Simulation summary

formula & space group & method & density of states at the Fermi level [per eV per atom] \\
\hline
orthorhombic CuS$_{5}$Sn$_{2}$Ti & Cmc2$_{1}$ & r²SCAN+rVV10 & 0.15 \\
hexagonal Sc$_{2}$YZn$_{6}$ & P6/mmm & r²SCAN & 0.57 \\